Computed values

Task: estimate the r²SCAN result for L12-ordered Cu3Ag.
Answer: cell volume V (Z = 1) 51.75 Å³

Q: What does PBE give for AlB2P3 [I-4m2]?
A: The unit-cell volume (12 atoms) is 173.9 Å³.

Q: What does MACE-MPA-0 (machine-learned potential) give for Sb3Al4P4As3 [R3m]?
A: The unit-cell volume (hexagonal axes) is 1087 Å³ and the number of formula units Z is 3.

Task: estimate the r²SCAN result for the Mg-Pd-Ga compound Mg4PdGa3 [P4/mmm].
Answer: unit cell volume 141.1 Å³ and number of formula units Z 1

Task: estimate the r²SCAN+D3(BJ) result for C14H8N2Se3 [Pca21] (remark: doubtful: the cell isn't fully relaxed).
Answer: unit-cell volume (108 atoms) 1298 Å³

Q: What does PET-OMat-S (machine-learned potential) give for ordered In0.75Al0.25P [Cm]?
A: The conventional cell volume is 398.3 Å³ and the number of atoms in the cell is 16.

Q: What does r²SCAN give for the U-Pt-Au compound UPt4Au [F-43m]?
A: The cell volume V (Z = 4) is 427.2 Å³.

Q: What does AM05 give for the calcium platinum boride CaPt3B [P4mm]?
A: The volume of the conventional unit cell (5 atoms) is 76.77 Å³ and the volume per atom is 15.35 Å³.

Q: What does vdW-DF3-opt2 give for NiZr2AsP [P63/mmc]?
A: The unit-cell volume is 166.4 Å³, the number of atoms in the cell is 10 and the volume per atom is 16.64 Å³.

Q: What does PET-OMat-S (machine-learned potential) give for the niobium palladium germanide NbPdGe [Pnma]?
A: The unit cell volume is 194.0 Å³, the number of atoms in the cell is 12 and the volume per atom is 16.17 Å³.

Q: What does SevenNet-0 (machine-learned potential) give for Sr6CN2Se [P4/mmm]?
A: The cell volume V is 260.1 Å³ and the number of formula units Z is 1.

Task: estimate the rigid-ion Morse (force field) result for the calcium zinc oxide CaZnO2 [Pmmn].
Answer: volume of the conventional unit cell 91.30 Å³ and number of atoms in the cell 8

Task: estimate the PET-OMat-S (machine-learned potential) result for Cu4BN2Cl [P4/mmm].
Answer: unit cell volume 98.56 Å³ and number of atoms in the cell 8

Task: estimate the r²SCAN-L result for WMoSi2C4 [P3m1].
Answer: unit cell volume 92.29 Å³ and number of formula units Z 1

Task: estimate the MACE-MPA-0+D3(BJ) (machine-learned potential) result for the indium gallium aluminum phosphide InGaAl2P4 [Pmm2].
Answer: cell volume V (8 atoms) 172.4 Å³

Q: What does PET-OMat-S (machine-learned potential) give for Ni6MoSi6 [P6/mmm]?
A: The cell volume is 154.3 Å³, the number of formula units Z is 1 and the volume per atom is 11.87 Å³.

Q: What does r²SCAN+rVV10 give for sulvanite-type copper tantalum selenide?
A: The unit cell volume is 177.0 Å³ and the number of formula units Z is 1.

Task: estimate the r²SCAN result for the nickel tin silicide Ni6Sn2Si [P-62m].
Answer: unit cell volume 118.4 Å³, number of atoms in the cell 9 and volume per atom 13.15 Å³

Q: What does HSEsol give for TlPbI3 [Cmcm]?
A: The cell volume V is 803.2 Å³ and the number of atoms in the cell is 20.

Q: What does HSE06 give for MgHg4S4Se [R3m]?
A: The cell volume (hexagonal axes) is 780.0 Å³ and the number of formula units Z is 3.

Task: estimate the vdW-DF-cx result for 1T-hafnium disulphide.
Answer: cell volume V (Z = 1) 65.22 Å³

Task: estimate the r²SCAN+rVV10 result for hexagonal Bi2Ge2Te5 [P-3m1].
Answer: unit cell volume 279.5 Å³ and number of atoms in the cell 9

Q: What does r²SCAN+rVV10 give for the Sr-Ni-Cu compound Sr2NiCu [P63/mmc]?
A: The unit cell volume (8 atoms) is 235.2 Å³.

Task: estimate the PBEsol result for the Dy-Hg-Sn compound Dy2Hg2Sn [P4/mbm].
Answer: unit cell volume (Z = 2) 246.1 Å³

Task: estimate the r²SCAN result for ZnAgAu2Zr2Mg2 [P-4m2].
Answer: volume of the unit cell (8 atoms) 147.3 Å³

Task: estimate the rVV10 result for MoW3S4Te4 [Cm].
Answer: unit cell volume (24 atoms) 559.7 Å³

Task: estimate the LDA result for Bi2Pb2STe4 [R3m].
Answer: volume of the unit cell (hexagonal axes, 27 atoms) 856.8 Å³

Q: What does r²SCAN give for InCu2BSe4 [I-4]?
A: The cell volume V (16 atoms) is 329.4 Å³ and the volume per atom is 20.59 Å³.

Task: estimate the PBEsol result for ordered InAs0.75Sb0.25 [P-43m].
Answer: conventional cell volume 238.6 Å³, number of atoms in the cell 8 and volume per atom 29.82 Å³

Q: What does PBEsol give for the barium calcium oxide BaCa2O3 [Immm]?
A: The unit cell volume (Z = 2) is 198.0 Å³.

Q: What does r²SCAN+rVV10 give for SrBi5O9 [P1]?
A: The cell volume V (Z = 1) is 256.4 Å³.

Q: What does r²SCAN+rVV10 give for the copper bismuth telluride CuBiTe [Pmn21]?
A: The cell volume (Z = 2) is 150.0 Å³.